DFT results

a-Ta28.57O71.43, vanadium incorporated on the Ta site, site-to-site average by HSE06 (remark: this method missed its lab check; a learned potential made the glass) -> E_t − E_V, vertical transition -1 → -2 4.51 eV, vertical (Franck–Condon) -1 → -2 transition level below the CBM 0.37 eV, E_t − E_V, vertical transition -2 → -1 2.15 eV, vertical (Franck–Condon) -2 → -1 transition level below the CBM 2.74 eV, E_t − E_V, vertical transition -3 → -2 3.91 eV, vertical (Franck–Condon) -3 → -2 transition level below the CBM 0.98 eV